Simulation summary

Q: What does r²SCAN give for Co1 Ir1 Ru1 V1 (Pmmm)?
A: The bare conduction-electron plasma energy Ep is 4.74 eV, the smallest principal Drude plasma energy ħω_p is 4.35 eV, the lowest bulk plasmon energy is 12.55 eV, the quasi-static Q_LSPR (−ε1/ε2) at 633 nm is 0.14, the absorptance averaged over the solar spectrum in the opaque limit is 29 % and the visible light transmittance of a 10 nm film is 8 %.

Q: What does r²SCAN's bands fitted to HSE06's (with spin-orbit coupling) give for As4 Sn3 (P-43m) (temperature: 900, bands: hse06, carriers: holes, doping: 19)?
A: The HSE06+SOC band gap of the bands used is 1.02 eV.

Q: What does r²SCAN+rVV10 give for C₁₄H₁₀O₂ (P-1)?
A: The me* at 16° from b is 9.7 m_e, the effective mass of electrons at an angle of 25° to the normal of the (100) plane is 18 m_e and the me* (18° from [10−1]) is 29 m_e.

Q: What does r²SCAN+rVV10 give for Br1 In1 Sb2 Se4 (C2/m)?
A: The density-of-states mass md* for holes is 1.2 m_e, the valence-band effective DOS at 300 K is 3.4e+19 per cm³ and the VB1–VB2 splitting is 0.08 eV.

Q: What does GW (G0W0 from r²SCAN) give for Al1 Cd1 Cu1 S3 (Cm)?
A: The quasiparticle weight at the valence band maximum is 0.72 and the CBM quasiparticle weight Z is 0.80.

Task: estimate the r²SCAN+rVV10 result for Ba1 Cl8 Sn1 Sr2 (Pmmm).
Answer: energy above the ground-state hull 35 meV/atom, cohesive energy 4.17 eV atom⁻¹, crystallographic density Dx 3.44 g/cm^3 and SOC-corrected formation energy -2.494 eV atom⁻¹

Task: estimate the r²SCAN result for a (103)-oriented Co1 Cr1 Er1 Si2 surface (P4/nmm).
Answer: work function 4.2 eV

Q: What does r²SCAN give for Mo4 V4 W3 (C2/m)?
A: The colour parameter L* is 80, the color coordinate a* is 1, the b* is 1 and the chroma (C*ab) is 1.

Task: estimate the r²SCAN result for La3 Rh1 Si3 (C2/m).
Answer: formation energy from the elements -0.9 eV atom⁻¹

Task: estimate the r²SCAN + SOC result for diantimony triselenide (C2/m) (remark: The undoped crystal's own electrons and holes change the coefficient by 10 μV/K or more up to 10¹⁸ per cm³ at 600 K and up to 10¹⁹ at 900 K, and the second set's often at heavier doping and lower temperature too. Those values, of which some even have their sign reversed, hang on the gap, and on giving electrons and holes the same relaxation time. r2SCAN usually makes a gap too narrow. HSE06 gives these bands a gap of 0.75 eV).
Answer: Seebeck coefficient S of the undoped material at 300 K -392 uV/K, Seebeck coefficient S of the undoped material at 600 K -246 uV/K and Seebeck coefficient S of the undoped material at 900 K -198 uV/K

Task: estimate the r²SCAN result for Ta1 W7 (R-3m).
Answer: orbital-resolved DOS at EF for Ta 5d (eV⁻¹ per Ta atom) 0.30 and orbital-resolved DOS at EF for W 5d (eV⁻¹ per W atom) 0.27

Q: What does r²SCAN with HSE06 band edges give for Ga on N's site in Ga7BN8 (Cm) (site 4b at 0.08 0.28 0.53) (remark: further charges may be stable)?
A: The (+/0) level relative to the valence band maximum is 2.26 eV, the (+/0) level's depth below the conduction band minimum is 1.13 eV, the (0/-) level relative to the valence band maximum is 2.85 eV and the (0/-) level's depth below the conduction band minimum is 0.54 eV.